r²SCAN+rVV10 gives AuErBaSe3 in #63 (remark: 4f moments left out) a magnetic moment of 0.00 μB/formula unit.

r2SCAN gives NbPd5Al in P4/mmm a magnetic moment of 0.32 μB/formula unit.

r²SCAN+U predicts that CoFeAs2O8 in #81 has a magnetic moment of 1.00 μB/formula unit.

r²SCAN+rVV10 predicts that Li3AsI in P63/mmc has a magnetic moment of 0.00 μB/formula unit.

r2SCAN gives Cr2Eu4N5H3 in #47 a magnetic moment of 30.00 μB/formula unit.

r2SCAN gives Ga3Zr2 in #43 a magnetic moment of 0.00 μB/formula unit.

r2SCAN gives LaSbS in #129 a magnetic moment of 0.00 μB/formula unit.

r2SCAN gives MgTb8O8Cl10 in #164 (remark: 4f moments left out) a magnetic moment of 0.00 μB/formula unit.

PBEsol predicts that In2NiCo4Ru in #166 (remark: another spin order may be lower) has a magnetic moment of 7.09 μB/formula unit.

HSE06 gives HfSrTeO6 in #149 a magnetic moment of 0.00 μB/formula unit.

r2SCAN gives Mn3TaSc2 in #123 (remark: doubtful; another spin order may be lower) a magnetic moment of 3.72 μB/formula unit.

r2SCAN predicts that SnCdEu in #186 has a magnetic moment of 7.0 μB/formula unit.

PBEsol+SOC gives PtMnSe4 in #12 (remark: other calculations of this phase find no net moment) a magnetic moment of 2.92 μB/formula unit.

rev-vdW-DF2+SOC gives RbMnSe2 in I-4m2 a magnetic moment of 4.00 μB/formula unit.

r2SCAN predicts that AlTi2InSb4 in #160 (remark: another spin order may be lower) has a magnetic moment of 2.18 μB/formula unit.

r²SCAN+U gives orthorhombic holmium chromite (remark: 4f moments left out) a magnetic moment of 0.00 μB/formula unit.

r²SCAN+rVV10 gives GaZr6CsSi9Te2 in #25 a magnetic moment of 0.00 μB/formula unit.

rev-vdW-DF2 predicts that NaBa2Pt3 in R-3m has a magnetic moment of 0.00 μB/formula unit.

r2SCAN gives SrO (strontium oxide) in #156 a magnetic moment of 0.00 μB/formula unit.

r2SCAN gives Al3ScC3 in #194 a magnetic moment of 0.00 μB/formula unit.

r2SCAN predicts that Mg7Nb18O36 in Pm has a magnetic moment of 0.00 μB/formula unit.

r2SCAN predicts that Mn3Mo4Ti in #166 has a magnetic moment of 3.65 μB/formula unit.

r2SCAN predicts that Mn3Hf2Si in #194 (remark: the magnetic order is undecided) has a magnetic moment of 1.46 μB/formula unit.

PBE+U gives VLi2F5 in #15 (remark: other calculations of this phase find no net moment) a magnetic moment of 2.0 μB/formula unit.

MS2 gives C16 NiZr2 in #140 a magnetic moment of 0.00 μB/formula unit.

r2SCAN predicts that Nb2O3 (niobium(III) oxide) in #123 has a magnetic moment of 0.00 μB/formula unit.

LDA predicts that TiLaN2 in #129 has a magnetic moment of 0.00 μB/formula unit.

r²SCAN+U predicts that CoZn2K3F9 in #164 has a magnetic moment of 0.00 μB/formula unit.

r2SCAN predicts that NbCr3Cu2S8 in #17 has a magnetic moment of 0.00 μB/formula unit.

r2SCAN predicts that rocksalt germanium telluride has a magnetic moment of 0.00 μB/formula unit.

r2SCAN gives MoTaSm5O12 in #5 (remark: 4f moments left out) a magnetic moment of 0.00 μB/formula unit.

r2SCAN predicts that LuNaCs2H6 in #225 has a magnetic moment of 0.00 μB/formula unit.